First-principles data

1. HfSe2Te6TiV2 [P1]: rVV10 DOS near EF (about ±0.4 eV) 0.585 states/eV per atom, spin polarization P close to the Fermi level 51.74 %, largest on-site spin moment 1.470 Bohr magnetons
2. strontium rhodium germanide (SrRhGe3) [I4mm]: r²SCAN worst-axis ρ0λ 22.3 ×10⁻¹⁶ Ω m²